DFT results

Y$_5$SbSe$_4$ (Immm) by r²SCAN → net magnetization 0.0 μB/atom
Na$_4$LiCe$_3$S$_8$ (R-3m) by r²SCAN → net magnetization 0.1 μB/atom
LiMgVF6 (P42nm) by r2SCAN+U → net magnetization 0.2 μB/atom
CaGdON (P4/mmm) by r²SCAN → net magnetization 1.8 μB/atom
SrMn6Ge6 (Cmmm) by r²SCAN → net magnetization 0.0 μB/atom
Co$_3$Ni (P4/mmm) by PBEsol → net magnetization 1.4 μB/atom
(100)-oriented KMnTe$_2$ surface (I-4m2), 4.3 Å film by TM → net magnetization 1.0 μB/atom
CrCo4Ga3 (P4/mmm) by r²SCAN → net magnetization 0.0 μB/atom; vs measured: CoCr0.25Ga0.75 (alloy): saturation moment per atom = 0.35 μB (0 K, quenched, bulk magnetic measurements)
Na$_2$LiSb (F-43m) by r2SCAN+rVV10 → net magnetization 0.0 μB/atom
Hf2B2N (P-6m2) by r²SCAN → net magnetization 0.0 μB/atom
Y$_2$Fe$_2$Ga (Immm) by LDA → net magnetization 0.4 μB/atom
CsZnScS$_3$ (Cmcm) by PBEsol → net magnetization 0.0 μB/atom
Tl$_2$MgTe$_4$ (R-3m) by optB86b-vdW → net magnetization 0.0 μB/atom
Fe4Al3B2 (P4/mmm) by r²SCAN → net magnetization 0.0 μB/atom
SrCdSiSe$_4$ (Ama2) by HSE06 → net magnetization 0.0 μB/atom
Ba2Ag3Al (Fmmm) by r²SCAN → net magnetization 0.1 μB/atom
ErZrSbO5 (C2/c) by r2SCAN+rVV10 (remark: 4f moments left out) → net magnetization 0.0 μB/atom
(010)-oriented Co$_2$Pt$_2$Cu surface (Imm2), 5.4 Å film by GAM → net magnetization 0.9 μB/atom
CoPd$_5$Cu$_4$ (P4/mmm) by r²SCAN → net magnetization 0.3 μB/atom
Cs$_2$SnGeS$_4$ (P2$_1$/c) by r2SCAN+rVV10 → net magnetization 0.0 μB/atom
Heusler HfNi$_2$Ga, on the lattice of TiNi2Ga by LDA → net magnetization 0.0 μB/atom
Cr2UVO8 (Cmmm) by r2SCAN+U → net magnetization 0.6 μB/atom
MgNb$_5$Rh$_6$ (P2/m) by r²SCAN → net magnetization 0.0 μB/atom
NbMnB3 (Cmcm) by r²SCAN → net magnetization 0.0 μB/atom